{"formula": "rocksalt magnesium sulfide", "case": "Dy_Mg", "xc": "r2SCAN with HSE06 band edges", "remark": "further charges may be stable", "emission linewidth at 300 K for hole capture by the 0 charge state [eV]": 0.38}
{"formula": "BaAl₄S₇", "sg": "Pmn2₁", "case": "N_S, 4b position, fractional coordinates 0.25, 0.17, 0.03", "xc": "r2SCAN with HSE06 band edges", "remark": "further charges may be stable", "free-to-bound emission linewidth at 300 K (electron capture in charge state 0) [eV]": 0.54}